Calculated properties

Cs3O6Rh2 (#148) by DFT (r2SCAN) => J_s 0.16 T, P(E_F) -98 %
ScZn2Zr (#63) by DFT (r2SCAN) => mean atomic volume 18 Å3/atom
CaO4PTl (#11) by hybrid DFT (HSE06) => calculated direct gap E_g^dir 5.45 eV, calculated E_g (with SOC) 5.21 eV, calculated minimum direct band gap with spin-orbit coupling 5.24 eV
Hf2Al (I4/mcm), (100) surface, ending in Hf over Al by DFT (r2SCAN) => workfunction 3.2 eV
NaNi4P3 (#123) by DFT (r2SCAN) => calculated band gap E_g 0.0 eV
Cr8BC3 (C2) by DFT (PBEsol) => density of states within about 0.4 eV of the Fermi energy 0.777 states/eV per atom, mixing energy relative to Cr2B and Cr2C in the Fddd structure -13.00 meV/atom
Al2Hf3Nb (#12) by PET-OMAD-S (machine-learned potential) => mean atomic volume 19 Å3/atom
La3Tl (#221) by DFT (r2SCAN) (remark: the magnetic order is undecided) => net magnetic moment μ 0.3 μB/atom